Computed values

- lanthanum copper silicide LaCuSi3 (space group Cmmm): r2SCAN meta-GGA E above hull 82 meV/atom, energy of cohesion 4.81 eV per atom, D(E_F) 0.22 per eV per atom, bare Sommerfeld coefficient 2.65 mJ/(mol K²), ρ_calc 5.15 g/cm3
- NiCo3Se8 (space group C2/m): r2SCAN+rVV10 E above hull 33 meV/atom, energy of cohesion 3.78 eV per atom, D(E_F) 0.53 per eV per atom, bare Sommerfeld coefficient 15.0 mJ/(mol K²), ρ_calc 6.73 g/cm3
- ScHf3 (space group Imm2): r2SCAN meta-GGA E above hull 10 meV/atom, energy of cohesion 5.77 eV per atom, D(E_F) 0.63 per eV per atom, bare Sommerfeld coefficient 5.92 mJ/(mol K²), ρ_calc 10.63 g/cm3, heat of formation with spin-orbit effects included 0.002 eV per atom
- Ti6IrC4 (space group Cmcm): r2SCAN meta-GGA E above hull 36 meV/atom, energy of cohesion 6.91 eV per atom, D(E_F) 0.26 per eV per atom, bare Sommerfeld coefficient 6.8 mJ/(mol K²), ρ_calc 6.69 g/cm3, heat of formation with spin-orbit effects included -0.933 eV per atom
- Ta2Cr3B4 (space group P21/c): r2SCAN meta-GGA E above hull 0.0 meV/atom, energy of cohesion 6.29 eV per atom, D(E_F) 0.49 per eV per atom, bare Sommerfeld coefficient 10.35 mJ/(mol K²), ρ_calc 10.48 g/cm3, heat of formation with spin-orbit effects included -0.606 eV per atom
- calcium scandium antimonide CaScSb (space group P4/nmm): r2SCAN+rVV10 E above hull 36 meV/atom, energy of cohesion 4.05 eV per atom, D(E_F) 0.24 per eV per atom, bare Sommerfeld coefficient 1.71 mJ/(mol K²), ρ_calc 4.24 g/cm3, heat of formation with spin-orbit effects included -0.970 eV per atom
- MgPd7Pt4 (space group P-1): r2SCAN meta-GGA E above hull 18 meV/atom, energy of cohesion 4.63 eV per atom, D(E_F) 1.49 per eV per atom, bare Sommerfeld coefficient 42.2 mJ/(mol K²), ρ_calc 14.26 g/cm3, heat of formation with spin-orbit effects included -0.208 eV per atom
- hafnium niobium tin carbide HfNbSnC (space group P6_3mc): r2SCAN meta-GGA E above hull 18 meV/atom, energy of cohesion 6.56 eV per atom, D(E_F) 0.57 per eV per atom, bare Sommerfeld coefficient 5.32 mJ/(mol K²), ρ_calc 10.14 g/cm3, heat of formation with spin-orbit effects included -0.649 eV per atom
- Ca-Pt-Cu compound Ca4Pt2Cu (space group R-3m): r2SCAN meta-GGA E above hull 67 meV/atom, energy of cohesion 4.01 eV per atom, D(E_F) 0.39 per eV per atom, bare Sommerfeld coefficient 6.44 mJ/(mol K²), ρ_calc 6.06 g/cm3, heat of formation with spin-orbit effects included -0.612 eV per atom
- magnesium palladium arsenide MgPd6As4 (space group P-6m2): r2SCAN meta-GGA E above hull 53 meV/atom, energy of cohesion 3.84 eV per atom, D(E_F) 0.43 per eV per atom, bare Sommerfeld coefficient 11.0 mJ/(mol K²), ρ_calc 8.78 g/cm3
- Ba-Mg-Al compound BaMgAl (space group C2/m): r2SCAN meta-GGA E above hull 90 meV/atom, energy of cohesion 2.56 eV per atom, D(E_F) 0.66 per eV per atom, bare Sommerfeld coefficient 4.65 mJ/(mol K²), ρ_calc 3.07 g/cm3
- Ba-Ca-Mg compound Ba3Ca2Mg7 (space group R-3m): r2SCAN meta-GGA E above hull 53 meV/atom, energy of cohesion 1.90 eV per atom, D(E_F) 0.99 per eV per atom, bare Sommerfeld coefficient 28.1 mJ/(mol K²), ρ_calc 2.60 g/cm3
- lanthanum cerium bromide LaCeBr4 (space group P2/m): r2SCAN+rVV10 E above hull 104 meV/atom, energy of cohesion 4.34 eV per atom, D(E_F) 0.67 per eV per atom, bare Sommerfeld coefficient 9.48 mJ/(mol K²), ρ_calc 5.03 g/cm3
- Magnéli phase V9O17: r2SCAN meta-GGA E above hull 3 meV/atom, energy of cohesion 6.13 eV per atom, D(E_F) 0.27 per eV per atom, bare Sommerfeld coefficient 16.1 mJ/(mol K²), ρ_calc 4.71 g/cm3
- Co-Rh-Pt compound CoRh2Pt (space group P4/mmm): r2SCAN meta-GGA E above hull 5 meV/atom, energy of cohesion 5.39 eV per atom, D(E_F) 0.81 per eV per atom, bare Sommerfeld coefficient 7.64 mJ/(mol K²), ρ_calc 13.96 g/cm3, heat of formation with spin-orbit effects included -0.062 eV per atom
- Mg-Pt-Zn compound MgPtZn (space group Imma): r2SCAN meta-GGA E above hull 0.0 meV/atom, energy of cohesion 3.64 eV per atom, D(E_F) 0.29 per eV per atom, bare Sommerfeld coefficient 2.07 mJ/(mol K²), ρ_calc 9.81 g/cm3, heat of formation with spin-orbit effects included -0.664 eV per atom
- GeP (space group R-3m): r2SCAN+rVV10 E above hull 18 meV/atom, energy of cohesion 3.81 eV per atom, D(E_F) 0.03 per eV per atom, bare Sommerfeld coefficient 0.16 mJ/(mol K²), ρ_calc 3.94 g/cm3 [observed: GeP (tetragonal high-pressure phase (distorted NaCl), quenched, I4mm): density 4.9 g/cm³ (X-ray density)]
- hafnium cobalt boride HfCo5B2 (space group Immm): r2SCAN meta-GGA E above hull 158 meV/atom, energy of cohesion 5.54 eV per atom, D(E_F) 0.59 per eV per atom, bare Sommerfeld coefficient 11.12 mJ/(mol K²), ρ_calc 9.81 g/cm3, heat of formation with spin-orbit effects included -0.243 eV per atom
- Ba-Au-In compound Ba2Au2In (space group P4/mbm): r2SCAN meta-GGA E above hull 46 meV/atom, energy of cohesion 3.37 eV per atom, D(E_F) 0.67 per eV per atom, bare Sommerfeld coefficient 7.85 mJ/(mol K²), ρ_calc 8.25 g/cm3, heat of formation with spin-orbit effects included -0.701 eV per atom
- Ca-La-Pt compound CaLa2Pt (space group Cmcm): r2SCAN meta-GGA E above hull 81 meV/atom, energy of cohesion 4.52 eV per atom, D(E_F) 0.89 per eV per atom, bare Sommerfeld coefficient 8.40 mJ/(mol K²), ρ_calc 6.77 g/cm3, heat of formation with spin-orbit effects included -0.604 eV per atom
- yttrium tungsten carbide Y2W2C3 (space group C2/m): r2SCAN meta-GGA E above hull 37 meV/atom, energy of cohesion 7.11 eV per atom, D(E_F) 0.36 per eV per atom, bare Sommerfeld coefficient 5.95 mJ/(mol K²), ρ_calc 9.28 g/cm3, heat of formation with spin-orbit effects included -0.378 eV per atom
- barium nickel cobalt oxide BaNiCo3O8 (space group R-3m): r2SCAN meta-GGA E above hull 0.0 meV/atom, energy of cohesion 4.91 eV per atom, D(E_F) 0.10 per eV per atom, bare Sommerfeld coefficient 3.0 mJ/(mol K²), ρ_calc 4.94 g/cm3
- La-Mg compound La3Mg (space group I4/mmm): r2SCAN meta-GGA E above hull 35 meV/atom, energy of cohesion 3.42 eV per atom, D(E_F) 1.13 per eV per atom, bare Sommerfeld coefficient 10.68 mJ/(mol K²), ρ_calc 5.46 g/cm3
- Sc-Zn-Ga compound Sc2Zn3Ga2 (space group C2/m): r2SCAN meta-GGA E above hull 78 meV/atom, energy of cohesion 3.05 eV per atom, D(E_F) 0.40 per eV per atom, bare Sommerfeld coefficient 6.58 mJ/(mol K²), ρ_calc 5.95 g/cm3